BaYZn4 [P6/mmm, no. 191]
functional: DFT-r2SCAN
ΔEf: -0.36 eV per atom

RuIn3 [P42/mnm, no. 136]
functional: rVV10
ΔEf: -0.09 eV per atom